compound & symmetry & method & result \\
\hline
AgBaSeF & P4/nmm & r²SCAN & unit-cell volume 179.8 Å³; number of atoms in the cell 8; volume per atom 22.48 Å³ \\
La2PdNiSi4 & Amm2 & PET-OMat-S (machine-learned potential) & unit cell volume (16 atoms) 306.3 Å³ \\
Rb$_2$PbCl$_6$ & P-3m1 & mBEEF & volume of the conventional unit cell (9 atoms) 280.7 Å³; volume per atom 31.19 Å³ \\
LuTl$_3$ & Pm-3m & LDA & volume of the conventional unit cell 95.34 Å³; number of formula units Z 1 \\
ScGe$_2$SbSe$_5$ & P3m1 & LDA & unit cell volume (Z = 1) 209.2 Å³ \\
WNbC$_2$ & P-6m2 & PBEsol & unit-cell volume (4 atoms) 43.09 Å³; volume per atom 10.77 Å³ \\
PdSnTe$_4$ & P2/m & r²SCAN+rVV10 & cell volume (Z = 1) 164.3 Å³ \\
Mg$_5$CdO$_6$ & C2/m & PBEsol & volume of the unit cell (Z = 2) 240.4 Å³ \\
Sc4FeSeS2 & P2/m & HSE12s & unit cell volume 149.8 Å³; number of formula units Z 1; volume per atom 18.73 Å³ \\
Ti$_5$Ta$_2$Nb$_5$ & C2/m & r²SCAN & volume of the conventional unit cell (24 atoms) 424.6 Å³ \\
CsPd$_5$BiS$_2$ & I4mm & r²SCAN+rVV10 & conventional cell volume 366.3 Å³; number of atoms in the cell 18 \\
Sr$_2$Ag$_2$AsBi & P3m1 & PBEsol & unit-cell volume 159.6 Å³; number of atoms in the cell 6 \\
La$_2$MnFeO$_6$ & Fm-3m & PET-OMat-S (machine-learned potential) & cell volume V 484.3 Å³; number of atoms in the cell 40 \\
Ba$_2$MgReO$_6$ & Fm-3m & r²SCAN & unit cell volume (Z = 4) 528.4 Å³ \\
Ti$_2$RuZn & P4/mmm & HSE06 & cell volume (Z = 1) 59.07 Å³ \\
CaInGeH & P3m1 & r²SCAN & cell volume (4 atoms) 81.31 Å³; volume per atom 20.33 Å³ \\